Calculated properties

Within PET-OMat-S+D3(BJ) (machine-learned potential), a sheet of GeSiP2 (Cm) (1 layer) is found to have a cleavage energy of 0.33 J/m^2.
A sheet of MoO3-II (P21/m) (1 layer) was studied in r2SCAN+rVV10, where its cleavage energy equals 0.41 J/m^2.
Within PET-OMAD-S+D3(BJ) (machine-learned potential), a two-dimensional structure of Zr₂TiS₃Se₃ (R3) (2 layers) is found to have a cleavage energy of 0.81 J/m^2.
Within rev-vdW-DF2, a two-dimensional structure of Mn₂P₂As₃Cl₃ (P31m) (1 layer) is found to have a cleavage energy of 0.53 J/m^2.
Within optB88-vdW, a sheet of ZrSn3Se8 (P-3m1) (2 layers) is found to have a cleavage energy of 0.38 J/m^2.
Within PET-OMat-S+D3(BJ) (machine-learned potential), a two-dimensional structure of ZrSnS₄ (P2/m) (1 layer) is found to have a cleavage energy of 0.36 J/m^2.
Within rev-vdW-DF2, a two-dimensional structure of 3R-niobium diselenide (R3m) (4 layers) is found to have a cleavage energy of 0.43 J/m^2.
A two-dimensional structure of CoIrCl₆ (C2) (2 layers) was studied in rev-vdW-DF2, where its cleavage energy equals 0.24 J/m^2.